Calculated properties

SnCaTl2Cl6 (R3) | r2SCAN+rVV10 | distance to the next valence band 0.86 eV
C22H16F6O2S2 (P-1) | r2SCAN+rVV10 | distance to the next valence band 0.84 eV
HgCaO2 (R-3m) | r2SCAN meta-GGA | distance to the next valence band 0.00 eV
H3PO3 (Pna21) | r2SCAN+rVV10 | distance to the next valence band 0.00 eV